First-principles data

MACE-MPA-0 (machine-learned potential) run on Sc2GeTe4 (space group No. 12) finished: volume of the conventional unit cell (Z = 2) = 419.0 Å³, volume per atom = 29.93 Å³
r2SCAN+D3(BJ) run on tin mercury selenide SnHgSe2 (space group No. 160) finished: unit-cell volume (hexagonal axes, 12 atoms) = 362.3 Å³